Simulation summary

Formula, Space group, Method, Remark, Result
tetragonal BFe2, I4/mcm, r2SCAN, -, net magnetic moment 4.64 μB/formula unit
CaHfRh2, Fm-3m, r2SCAN, -, net moment 0.00 μB/formula unit
F4SrZn, I41/a, r2SCAN, -, magnetic moment 0.00 μB per formula unit
AlLaMgMn2, F222, PBEsol, another spin order may be lower, net moment per formula unit 2.05 μB
Cr3F12V, I4/mmm, PBE+U, another spin order may be lower, magnetic moment 5.01 μB per formula unit
Br4I3STa3, P3m1, rev-vdW-DF2, -, magnetic moment per formula unit 0.00 μB
double perovskite BiLuO6Sr2, -, r2SCAN, -, total spin moment per formula unit 0.00 μB
AgF6RbTi, P312, r2SCAN, -, net moment 0.00 μB per formula unit
AgCu3Mg4Sb4, I-4c2, r2SCAN+rVV10, -, total spin moment 0.00 μB per formula unit
Co3CuMo2, P-6m2, AM05, another spin order may be lower, net magnetic moment per formula unit 1.83 μB
Ca7NiO12Pt2, R32, r2SCAN, another spin order may be lower, total spin moment 2.00 μB per formula unit
HMn3O6, Cm, r2SCAN, -, net magnetic moment per formula unit 4.0 μB
AgHfIrS4, Imma, r2SCAN+rVV10, -, net magnetic moment 0.00 μB per formula unit
Na2O2, C2/m, r2SCAN, -, total magnetic moment 0.00 μB/formula unit
K3NO3, Pmm2, r2SCAN+rVV10, -, net magnetic moment per formula unit 0.00 μB
CrIr3, Pm-3m, r2SCAN, -, magnetic moment 1.31 μB per formula unit